First-principles data

Task: estimate the SG4 result for SrCaY2Au4Zn4 [C2/m].
Answer: average DOS within approximately ±0.4 eV of the Fermi level 0.624 states/eV per atom

Task: estimate the DFT (LDA) result for Nb2TaMoSe8 [No. 25].
Answer: average DOS within approximately ±0.4 eV of the Fermi level 0.639 states/eV per atom

Q: What does DFT-HSE06 give for Nb5RuSiGe [P-4m2] (2 + 2 superlattice)?
A: The average DOS within approximately ±0.4 eV of the Fermi level is 0.342 states/eV per atom.

Task: estimate the DFT-r2SCAN result for ZrNb2Pd3Zn6 [Imm2].
Answer: average DOS within approximately ±0.4 eV of the Fermi level 0.355 states/eV per atom